First-principles data

- ZrFe₆Ga₆(101) slab (Immm, no. 71): DFT (r2SCAN) surface energy 1.8 J/m²
- Heusler ScPd₂Pb(110) slab, 7.0 Å thick: r2SCAN+rVV10 (remark: doubtful: it includes the strain energy of another functional's geometry) surface energy 1.3 J/m²
- CaPt₂In₇(103) slab (I4/mmm, no. 139): DFT (r2SCAN) surface energy 0.8 J/m²
- HfSn(100) slab (P2₁3, no. 198): DFT-PBEsol surface energy 1.3 J/m²
- SrNi₃Ge₂(10-10) slab (P6₃/mmc, no. 194), terminated by a half layer of SrNi over NiGe: DFT (r2SCAN) surface energy 1.6 J/m²
- VNbO₄(110) slab (C2/c, no. 15), 8.8 Å thick: HSE12 (remark: doubtful: it includes the strain energy of another functional's geometry) surface energy 1.2 J/m²
- Bi2AsTe (R-3m), (01-15) surface: r2SCAN+rVV10 (remark: perhaps lowered by a distortion) surface energy 0.4 J/m²
- CaHgMo₂O₈(114) slab (I-4, no. 82): DFT (r2SCAN) surface energy 0.6 J/m²
- FeTaO₄(001) slab (P2/c, no. 13), terminated by 2 O over FeTa: r2SCAN+U surface energy 1.5 J/m²
- Ce₂Ru₃Ir₃B₄(10-13) slab (P6/mmm, no. 191): DFT (r2SCAN) surface energy 2.4 J/m²
- Ba₂BiNbO₆(11-2) slab (C2/m, no. 12): r2SCAN+rVV10 surface energy 0.7 J/m²
- Sc₂Ru₃Al(100) slab (Cmmm, no. 65), 6.5 Å thick: hybrid DFT (HSE06) (remark: doubtful: it includes the strain energy of another functional's geometry) surface energy 2.2 J/m²
- brannerite UTi₂O₆(010) slab, 7.5 Å thick: MACE-MPA-0 (machine-learned potential) surface energy 0.7 J/m²
- Nb₂GaC MAX phase(0001) slab (P6₃/mmc, no. 194): DFT (r2SCAN) surface energy 2.4 J/m²
- CaCoN(001) slab (P4₂/mmc, no. 131): DFT (r2SCAN) surface energy 1.4 J/m²
- SrY₄Si₃O₁₃(110) slab (P1, no. 1): DFT (r2SCAN) surface energy 1.3 J/m²
- UIrAl(10-10) slab (P-62m, no. 189), 11.8 Å thick: DFT-PBEsol surface energy 2.0 J/m²
- ZrTi₃CrMn₃Fe₄(10-17) slab (R3m, no. 160): DFT (r2SCAN) surface energy 2.4 J/m²
- ScPtZn₂(102) slab (Pmmn, no. 59): DFT (r2SCAN) (remark: perhaps lowered by a distortion) surface energy 1.4 J/m²
- Ra₇Ba₂₅O₃₂(11-23) slab (R-3m, no. 166): DFT (r2SCAN) surface energy 0.6 J/m²
- Y₃CTe(310) slab (Pm-3m, no. 221): r2SCAN+rVV10 surface energy 0.9 J/m²
- In2Sn5 (Immm), (100) surface, 8.5 Å film: HSE12 (remark: doubtful: it includes the strain energy of another functional's geometry) surface energy 0.3 J/m²
- TlAgZn₂As₂S₆(301) slab (I-42m, no. 121): DFT (r2SCAN) (remark: perhaps lowered by a distortion) surface energy 0.4 J/m²
- antiperovskite La₃AlN(110) slab (Pm-3m, no. 221), terminated by a half layer of La over LaAlN: r2SCAN+rVV10 surface energy 1.1 J/m²